Simulation summary

compound	symmetry	method	remark	net magnetic moment [μB/formula unit]
Zn$_4$YGe$_2$	P4$_2$/mnm, No. 136	r2SCAN meta-GGA	-	0.00
Li$_2$GeP$_2$	I-42d, No. 122	HSE06 hybrid DFT	-	0.00
OsHBrCl5	Cm	DFT-LDA	-	0.00
RuTaP	Pnma, No. 62	r2SCAN meta-GGA	-	0.00
Ta$_4$O$_7$Cl$_5$	Cmmm, No. 65	r2SCAN meta-GGA	-	0.00
CoRh4Zn2Ge	P4/mmm	r2SCAN meta-GGA	-	3.38
W$_7$Sc$_2$	I4/mmm, No. 139	r2SCAN+rVV10	-	0.00
Cr$_2$Te$_2$S	Pbcn, No. 60	r2SCAN+rVV10	-	6.0
SnCoLiNaO$_4$	P2/m, No. 10	SOGGA	another spin order may be lower	3.00
NiCo$_2$FeB$_2$	Cm, No. 8	LAK	another spin order may be lower	5.72
NiFeCl$_6$	P-31m, No. 162	r2SCAN+rVV10	another spin order may be lower	6.0
RuFrCl$_6$	R-3, No. 148	PBEsol+SOC	not the ground state	2.97